Simulation summary

At the PET-OMat-S (machine-learned potential) level, YbPt (space group #221) shows a unit-cell volume of 40.42 Å³ and a number of atoms in the cell of 2.